[TASK] Mn₄S₃Se (Cm, #8) (remark: not the ground state): total spin moment = 20.0 μB per formula unit